DFT results

At the r²SCAN level, BiIrS [P213] shows a vibrational entropy at 50 K of 9.6 J/(mol K), a vibrational entropy at 100 K of 31.5 J/(mol K), a vibrational entropy at 200 K of 69.6 J/(mol K), a vibrational entropy at 298 K of 96.0 J/(mol K), a vibrational entropy at 600 K of 146.1 J/(mol K) and a vibrational entropy at 1000 K of 183.9 J/(mol K). According to r²SCAN+rVV10, CdIn4P4S [No. 160] has a vibrational entropy at 50 K of 52 J/(mol K), a vibrational entropy at 100 K of 125 J/(mol K), a vibrational entropy at 200 K of 244 J/(mol K), a vibrational entropy at 298 K of 330 J/(mol K), a vibrational entropy at 600 K of 495 J/(mol K) and a vibrational entropy at 1000 K of 621 J/(mol K). According to r²SCAN, calcium pyrotantalate (Ca2Ta2O7) [No. 12] has a vibrational entropy at 50 K of 21 J/(mol K), a vibrational entropy at 100 K of 66 J/(mol K), a vibrational entropy at 200 K of 158 J/(mol K), a vibrational entropy at 298 K of 235 J/(mol K), a vibrational entropy at 600 K of 399 J/(mol K) and a vibrational entropy at 1000 K of 532 J/(mol K). At the r²SCAN level, YbHg3 [No. 194] shows a vibrational entropy at 50 K of 67.6 J/(mol K), a vibrational entropy at 100 K of 128.0 J/(mol K), a vibrational entropy at 200 K of 194.8 J/(mol K), a vibrational entropy at 298 K of 234.0 J/(mol K), a vibrational entropy at 600 K of 303.6 J/(mol K) and a vibrational entropy at 1000 K of 354.4 J/(mol K). At the r²SCAN level, MnInCrSe3 [No. 63] shows a vibrational entropy at 50 K of 42.0 J/(mol K), a vibrational entropy at 100 K of 101.4 J/(mol K), a vibrational entropy at 200 K of 187.8 J/(mol K), a vibrational entropy at 298 K of 243.6 J/(mol K), a vibrational entropy at 600 K of 346.2 J/(mol K) and a vibrational entropy at 1000 K of 421.8 J/(mol K). According to r²SCAN, CaGeS2 [No. 26] has a vibrational entropy at 50 K of 11.2 J/(mol K), a vibrational entropy at 100 K of 39.6 J/(mol K), a vibrational entropy at 200 K of 90.0 J/(mol K), a vibrational entropy at 298 K of 125.6 J/(mol K), a vibrational entropy at 600 K of 192.8 J/(mol K) and a vibrational entropy at 1000 K of 243.2 J/(mol K). According to r²SCAN+rVV10, TlBiPo2 [No. 166] has a vibrational entropy at 50 K of 66.4 J/(mol K), a vibrational entropy at 100 K of 126.8 J/(mol K), a vibrational entropy at 200 K of 193.6 J/(mol K), a vibrational entropy at 298 K of 233.2 J/(mol K), a vibrational entropy at 600 K of 302.4 J/(mol K) and a vibrational entropy at 1000 K of 353.6 J/(mol K). At the r²SCAN+rVV10 level, Ag3TaSe4 [P-43m] shows a vibrational entropy at 50 K of 71.2 J/(mol K), a vibrational entropy at 100 K of 150.4 J/(mol K), a vibrational entropy at 200 K of 265.6 J/(mol K), a vibrational entropy at 298 K of 340.0 J/(mol K), a vibrational entropy at 600 K of 476.0 J/(mol K) and a vibrational entropy at 1000 K of 577.6 J/(mol K). At the r²SCAN level, Ca6PtO8 [No. 225] shows a vibrational entropy at 50 K of 10 J/(mol K), a vibrational entropy at 100 K of 57 J/(mol K), a vibrational entropy at 200 K of 180 J/(mol K), a vibrational entropy at 298 K of 291 J/(mol K), a vibrational entropy at 600 K of 524 J/(mol K) and a vibrational entropy at 1000 K of 708 J/(mol K). According to r²SCAN+U, iron cobaltite (Co2FeO4) [No. 74] has a vibrational entropy at 50 K of 3.5 J/(mol K), a vibrational entropy at 100 K of 20.3 J/(mol K), a vibrational entropy at 200 K of 67.2 J/(mol K), a vibrational entropy at 298 K of 112.7 J/(mol K), a vibrational entropy at 600 K of 216.3 J/(mol K) and a vibrational entropy at 1000 K of 301.0 J/(mol K). Measurements on Co2FeO4 (Fd-3m) find a standard entropy of 30 cal/(mol K) (298 K). At the r²SCAN+U level, iron(III) oxyfluoride (FeOF) [No. 62] shows a vibrational entropy at 50 K of 2.7 J/(mol K), a vibrational entropy at 100 K of 12.0 J/(mol K), a vibrational entropy at 200 K of 36.3 J/(mol K), a vibrational entropy at 298 K of 57.9 J/(mol K), a vibrational entropy at 600 K of 103.5 J/(mol K) and a vibrational entropy at 1000 K of 140.1 J/(mol K). According to r²SCAN+U, LiCaVF6 [No. 149] has a vibrational entropy at 50 K of 11.7 J/(mol K), a vibrational entropy at 100 K of 49.5 J/(mol K), a vibrational entropy at 200 K of 134.1 J/(mol K), a vibrational entropy at 298 K of 203.4 J/(mol K), a vibrational entropy at 600 K of 345.6 J/(mol K) and a vibrational entropy at 1000 K of 456.3 J/(mol K). According to r²SCAN+rVV10, Ag2Al2Te3Se [C2] has a vibrational entropy at 50 K of 66.4 J/(mol K), a vibrational entropy at 100 K of 144.0 J/(mol K), a vibrational entropy at 200 K of 252.8 J/(mol K), a vibrational entropy at 298 K of 325.6 J/(mol K), a vibrational entropy at 600 K of 460.8 J/(mol K) and a vibrational entropy at 1000 K of 561.6 J/(mol K). At the r²SCAN level, SmCoGe2 [No. 63] shows a vibrational entropy at 50 K of 14.4 J/(mol K), a vibrational entropy at 100 K of 48.4 J/(mol K), a vibrational entropy at 200 K of 102.4 J/(mol K), a vibrational entropy at 298 K of 139.2 J/(mol K), a vibrational entropy at 600 K of 206.8 J/(mol K) and a vibrational entropy at 1000 K of 257.2 J/(mol K). At the r²SCAN level, Ca2GaVO6 [No. 14] shows a vibrational entropy at 50 K of 7 J/(mol K), a vibrational entropy at 100 K of 38 J/(mol K), a vibrational entropy at 200 K of 118 J/(mol K), a vibrational entropy at 298 K of 188 J/(mol K), a vibrational entropy at 600 K of 340 J/(mol K) and a vibrational entropy at 1000 K of 462 J/(mol K). At the r²SCAN level, ZnMnCrS4 [No. 74] shows a vibrational entropy at 50 K of 11.9 J/(mol K), a vibrational entropy at 100 K of 49.0 J/(mol K), a vibrational entropy at 200 K of 127.4 J/(mol K), a vibrational entropy at 298 K of 186.9 J/(mol K), a vibrational entropy at 600 K of 301.7 J/(mol K) and a vibrational entropy at 1000 K of 389.2 J/(mol K). According to r²SCAN, CdCrO4 [Cmcm] has a vibrational entropy at 50 K of 13.8 J/(mol K), a vibrational entropy at 100 K of 42.0 J/(mol K), a vibrational entropy at 200 K of 93.6 J/(mol K), a vibrational entropy at 298 K of 133.8 J/(mol K), a vibrational entropy at 600 K of 220.8 J/(mol K) and a vibrational entropy at 1000 K of 292.2 J/(mol K). According to r²SCAN+rVV10, CuMoTeO6 [P21212] has a vibrational entropy at 50 K of 16.2 J/(mol K), a vibrational entropy at 100 K of 54.0 J/(mol K), a vibrational entropy at 200 K of 130.5 J/(mol K), a vibrational entropy at 298 K of 192.6 J/(mol K), a vibrational entropy at 600 K of 325.8 J/(mol K) and a vibrational entropy at 1000 K of 434.7 J/(mol K). At the r²SCAN level, LaCuTeS [P21/c] shows a vibrational entropy at 50 K of 21.2 J/(mol K), a vibrational entropy at 100 K of 60.4 J/(mol K), a vibrational entropy at 200 K of 117.2 J/(mol K), a vibrational entropy at 298 K of 154.4 J/(mol K), a vibrational entropy at 600 K of 222.8 J/(mol K) and a vibrational entropy at 1000 K of 273.2 J/(mol K). According to r²SCAN+rVV10, neptunium(III) iodide (NpI3) [No. 63] has a vibrational entropy at 50 K of 44.0 J/(mol K), a vibrational entropy at 100 K of 97.6 J/(mol K), a vibrational entropy at 200 K of 162.0 J/(mol K), a vibrational entropy at 298 K of 200.8 J/(mol K), a vibrational entropy at 600 K of 270.4 J/(mol K) and a vibrational entropy at 1000 K of 321.2 J/(mol K). According to r²SCAN, Ca2MgNpN4 [No. 139] has a vibrational entropy at 50 K of 8.0 J/(mol K), a vibrational entropy at 100 K of 35.2 J/(mol K), a vibrational entropy at 200 K of 101.6 J/(mol K), a vibrational entropy at 298 K of 160.0 J/(mol K), a vibrational entropy at 600 K of 283.2 J/(mol K) and a vibrational entropy at 1000 K of 381.6 J/(mol K). At the r²SCAN level, Lu3Ni6Si2 [No. 229] shows a vibrational entropy at 50 K of 29 J/(mol K), a vibrational entropy at 100 K of 107 J/(mol K), a vibrational entropy at 200 K of 246 J/(mol K), a vibrational entropy at 298 K of 344 J/(mol K), a vibrational entropy at 600 K of 528 J/(mol K) and a vibrational entropy at 1000 K of 667 J/(mol K). At the r²SCAN level, GdMoO4Cl [No. 12] shows a vibrational entropy at 50 K of 18.9 J/(mol K), a vibrational entropy at 100 K of 58.1 J/(mol K), a vibrational entropy at 200 K of 127.4 J/(mol K), a vibrational entropy at 298 K of 179.2 J/(mol K), a vibrational entropy at 600 K of 284.9 J/(mol K) and a vibrational entropy at 1000 K of 369.6 J/(mol K). At the r²SCAN level, YAsSe [No. 62] shows a vibrational entropy at 50 K of 9.3 J/(mol K), a vibrational entropy at 100 K of 35.7 J/(mol K), a vibrational entropy at 200 K of 78.0 J/(mol K), a vibrational entropy at 298 K of 105.9 J/(mol K), a vibrational entropy at 600 K of 156.9 J/(mol K) and a vibrational entropy at 1000 K of 195.0 J/(mol K). At the r²SCAN level, Dy2Pd2Cd [No. 127] shows a vibrational entropy at 50 K of 43.5 J/(mol K), a vibrational entropy at 100 K of 107.5 J/(mol K), a vibrational entropy at 200 K of 187.0 J/(mol K), a vibrational entropy at 298 K of 235.5 J/(mol K), a vibrational entropy at 600 K of 322.0 J/(mol K) and a vibrational entropy at 1000 K of 385.5 J/(mol K). According to r²SCAN, rubidium fluoroberyllate (Rb2BeF4) [No. 62] has a vibrational entropy at 50 K of 30.8 J/(mol K), a vibrational entropy at 100 K of 82.6 J/(mol K), a vibrational entropy at 200 K of 158.9 J/(mol K), a vibrational entropy at 298 K of 212.8 J/(mol K), a vibrational entropy at 600 K of 321.3 J/(mol K) and a vibrational entropy at 1000 K of 406.7 J/(mol K). According to r²SCAN, Ba2CuPO [No. 11] has a vibrational entropy at 50 K of 24.0 J/(mol K), a vibrational entropy at 100 K of 68.5 J/(mol K), a vibrational entropy at 200 K of 136.5 J/(mol K), a vibrational entropy at 298 K of 182.0 J/(mol K), a vibrational entropy at 600 K of 266.5 J/(mol K) and a vibrational entropy at 1000 K of 329.5 J/(mol K). According to r²SCAN, Sr2PtN2 [I4/mmm] has a vibrational entropy at 50 K of 16.5 J/(mol K), a vibrational entropy at 100 K of 52.5 J/(mol K), a vibrational entropy at 200 K of 110.5 J/(mol K), a vibrational entropy at 298 K of 151.5 J/(mol K), a vibrational entropy at 600 K of 231.5 J/(mol K) and a vibrational entropy at 1000 K of 293.5 J/(mol K). According to r²SCAN, TmPd2Si2 [No. 139] has a vibrational entropy at 50 K of 18.0 J/(mol K), a vibrational entropy at 100 K of 56.5 J/(mol K), a vibrational entropy at 200 K of 118.0 J/(mol K), a vibrational entropy at 298 K of 162.0 J/(mol K), a vibrational entropy at 600 K of 245.0 J/(mol K) and a vibrational entropy at 1000 K of 307.5 J/(mol K). According to r²SCAN+U, BaNiIrO6 [No. 149] has a vibrational entropy at 50 K of 18.9 J/(mol K), a vibrational entropy at 100 K of 53.1 J/(mol K), a vibrational entropy at 200 K of 120.6 J/(mol K), a vibrational entropy at 298 K of 180.9 J/(mol K), a vibrational entropy at 600 K of 313.2 J/(mol K) and a vibrational entropy at 1000 K of 422.1 J/(mol K). At the r²SCAN+rVV10 level, C8H8Cl2CoN4 [I4122] shows a vibrational entropy at 50 K of 32 J/(mol K), a vibrational entropy at 100 K of 92 J/(mol K), a vibrational entropy at 200 K of 196 J/(mol K), a vibrational entropy at 298 K of 281 J/(mol K), a vibrational entropy at 600 K of 494 J/(mol K) and a vibrational entropy at 1000 K of 708 J/(mol K). According to r²SCAN+rVV10, MgHgSe2 [No. 1] has a vibrational entropy at 50 K of 37.6 J/(mol K), a vibrational entropy at 100 K of 76.0 J/(mol K), a vibrational entropy at 200 K of 132.0 J/(mol K), a vibrational entropy at 298 K of 168.8 J/(mol K), a vibrational entropy at 600 K of 236.4 J/(mol K) and a vibrational entropy at 1000 K of 287.2 J/(mol K).